compound; symmetry; functional; result
Al2AsSb; R3m; LDA; "unit cell volume (hexagonal axes) 306.5 Å³; number of atoms in the cell 12"
TaPd₆Zn; P4/mmm; SOGGA; unit cell volume (Z = 1) 115.5 Å³
Hf₃ZrC₂N₂; Cmmm; PET-OMat-S (machine-learned potential); "unit cell volume 195.5 Å³; number of atoms in the cell 16"
C54-titanium disilicide; -; PBE; "unit cell volume 340.0 Å³; number of formula units Z 8"
BiIrSbO₇; P1̄; r2SCAN+rVV10; "unit cell volume 239.8 Å³; number of atoms in the cell 20"
CuSn(PO₄)₂; P2₁/m; r2SCAN; unit cell volume (Z = 2) 289.2 Å³
Sr₃Cu₂Sc₂O₅S₂; I4/mmm; HSE06; "unit cell volume 430.9 Å³; number of formula units Z 2"
L12 LaPd₃; -; PET-MAD-S 1.6 (machine-learned potential); "unit cell volume 73.98 Å³; number of formula units Z 1"
Sr2GaBiO6; C2/m; LDA; unit cell volume (Z = 2) 256.2 Å³
Cs₂MgGe₃Se₈; P2₁2₁2₁; HSE06; "unit cell volume (56 atoms) 1920 Å³; volume per atom 34.29 Å³"
Pt₂Al₃; I4/mmm; PBEsol; "unit cell volume 146.6 Å³; number of atoms in the cell 10; volume per atom 14.66 Å³"
Cs₄TlBi₃; Pmm2; r2SCAN; unit cell volume (8 atoms) 417.0 Å³
MAX-phase Ti₂GaN; -; r2SCAN+SOC; "unit cell volume (8 atoms) 103.1 Å³; volume per atom 12.89 Å³"
Cs₂CuNbSe₄; Fddd; optB88-vdW; "unit cell volume 2134 Å³; number of formula units Z 8"
MgNi₂; Pnma; PBEsol; unit cell volume (Z = 4) 147.1 Å³
NaAuC₂; P4/mmm; PET-OMat-S (machine-learned potential); unit cell volume (Z = 1) 75.71 Å³